First-principles data

At the DFT (PBEsol) level, intermetallic Fe₂Al (P3̄m1) shows a current-weighted MFP at 300 K of 15 nm and a conductivity spin polarization (σ_maj − σ_min)/(σ_maj + σ_min) of 66 %.